Simulation summary

* Eu<sub>2</sub>NiCuAs<sub>2</sub> in No. 44: DFT (r2SCAN) net magnetic moment 13.44 μB per formula unit
* MnZnTe<sub>2</sub> in No. 160: DFT (LDA) (remark: not the ground state) magnetic moment 4.96 μB per formula unit
* MnFeCoGa in F-43m: DFT-PBE (remark: other calculations of this phase find no net moment) total magnetic moment per formula unit 3.05 μB
* Rb<sub>6</sub>ZnTl<sub>6</sub>Ge<sub>6</sub> in No. 148: DFT-PBEsol net magnetic moment 0.00 μB per formula unit